Task: estimate the harmonic phonons (r2SCAN, with PBEsol+U's Born charges) result for LiTl₂FeF₆ (Fm3̄m, cubic) (element: Li).
Answer: root-mean-square displacement of Li along one axis at 0 K by r2SCAN 0.1181 Å and root-mean-square displacement of Li along one axis at 298 K by r2SCAN 0.233 Å